PBEsol+U, on the structure from r2SCAN+U, of the electrons alone, at long wavelengths predicts that orthorhombic Fe₂MoO₆ [Pbcn] has an optical index n of 3.070 and a double refraction of 0.197.
Experimentally, Se (P3221) has a refractive index of 3 (at 589 nm, in the basal plane, 298 K) and a size of the birefringence of 1.04 (trigonal). RPBE gives gray Se (remark: it relaxed far from the starting structure; of the electrons alone, at long wavelengths) an optical index n of 1.90 and a double refraction of 1.02.